Calculated properties

When NbAg3P2Cl2 (Fmm2) is calculated with rev-vdW-DF2, the unit cell volume (32 atoms) is 663.2 Å³.
We ran r²SCAN+rVV10 on FeS2C2N2 (C2/m) and found that its unit cell volume is 229.7 Å³ and its number of atoms in the cell is 14.
When CaTc2Ge2 (C2/m) is calculated with r²SCAN, the conventional cell volume (10 atoms) is 182.8 Å³.
We ran WC on AgMgLa (I4/mmm) and found that its volume of the conventional unit cell is 304.6 Å³, its number of formula units Z is 4 and its volume per atom is 25.39 Å³.
When SnMgAgKO4 (P2_1/c) is calculated with HSEsol, the conventional cell volume is 417.3 Å³, the number of atoms in the cell is 32 and the volume per atom is 13.04 Å³.
We ran r²SCAN+rVV10 on Ca4(O2)F6 (C2/m) and found that its conventional cell volume (24 atoms) is 313.9 Å³ and its volume per atom is 13.08 Å³.
We ran GGA-PBE on InPt5Si (P4/mmm) and found that its unit cell volume is 114.0 Å³, its number of atoms in the cell is 7 and its volume per atom is 16.28 Å³.
We ran GGA-PBEsol on MgCdSe2 (P-4m2) and found that its volume of the unit cell (8 atoms) is 217.4 Å³.
When TlBiSeTe (P-6m2) is calculated with HSE, the cell volume V is 261.2 Å³ and the number of formula units Z is 2.
When InGa2As2Sb (P3m1) is calculated with WC, the volume of the unit cell is 324.6 Å³, the number of atoms in the cell is 12 and the volume per atom is 27.05 Å³.
We ran MACE-MPA-0 (machine-learned potential) on Ni4Y3Ge4 (Immm) and found that its cell volume (22 atoms) is 376.5 Å³.
When Ti2LaNaO6 (R3) is calculated with MS1 (remark: doubtful), the volume of the unit cell (hexagonal axes, Z = 3) is 349.0 Å³.
When ZnLi2GeTe2Se2 (P1) is calculated with PET-MAD-S 1.6 (machine-learned potential), the volume of the conventional unit cell (8 atoms) is 211.8 Å³.
We ran DFT-LDA on BiSeBr (P2_1/m) and found that its unit cell volume is 183.3 Å³, its number of formula units Z is 2 and its volume per atom is 30.54 Å³.
When PdPt3 (P4/mmm) is calculated with PW91, the conventional cell volume (4 atoms) is 62.49 Å³.
When Hf2InC (R3m) is calculated with r²SCAN-L, the unit cell volume (hexagonal axes) is 211.7 Å³ and the number of atoms in the cell is 12.